DFT results

| crystal | symmetry | theory | remark | result |
|---|---|---|---|---|
| AuBaSe2TeY | Cmcm, No. 63 | r2SCAN+rVV10 | - | energy above hull 96 meV/atom; cohesive energy 4.67 eV/atom; density 6.80 g/cm³; formation energy with spin-orbit coupling -1.621 eV/atom |
| MgZn2-type Ru2Yb | - | DFT-r2SCAN | One compound that might be among its lowest competing phases, Yb7Ru3 (structure by analogy, space group Pnma, with 40 atoms in its primitive cell), went uncalculated, so the energy above the hull may be too low | energy above hull 0.0 meV/atom |
| La2NpO8Tl | P2/m, No. 10 | DFT-r2SCAN | - | energy above hull 61 meV/atom; cohesive energy 5.84 eV/atom; density 7.93 g/cm³; formation energy with spin-orbit coupling -2.777 eV/atom |
| C9H11NO3S | P2_1/m, No. 11 | r2SCAN+rVV10 | - | energy above hull 226 meV/atom; cohesive energy 4.72 eV/atom; density 1.45 g/cm³ |
| Cs2Ni3S4 | Fmmm | DFT-r2SCAN | - | energy above hull 0.0 meV/atom; cohesive energy 3.91 eV/atom; density 4.28 g/cm³ |
| F6NaScSr | P-31c, No. 163 | DFT-r2SCAN | - | energy above hull 33 meV/atom; cohesive energy 5.32 eV/atom; density 3.22 g/cm³ |
| Rb2FeBr4 | P-1 | r2SCAN+U+rVV10 | - | energy above hull 11 meV/atom; density 3.75 g/cm³ |
| AuCsO8Se2 | C2/m, No. 12 | DFT-r2SCAN | - | energy above hull 0.0 meV/atom; cohesive energy 3.45 eV/atom; density 4.98 g/cm³; formation energy with spin-orbit coupling -0.804 eV/atom |
| Er2O11Te4 | C2/c, No. 15 | DFT-r2SCAN | 4f levels left out | energy above hull 0.0 meV/atom; density 6.99 g/cm³; formation energy with spin-orbit coupling -2.002 eV/atom |
| CaPdCl6 | P-31c | r2SCAN+rVV10 | - | energy above hull 0.0 meV/atom; cohesive energy 3.23 eV/atom; density 2.88 g/cm³ |
| KNpO6Ta | Imma, No. 74 | r2SCAN+U | - | energy above hull 68 meV/atom; density 5.98 g/cm³ |
| As2Ba2CuO8 | P-1, No. 2 | DFT-r2SCAN | - | energy above hull 33 meV/atom; cohesive energy 4.82 eV/atom; density 5.14 g/cm³ |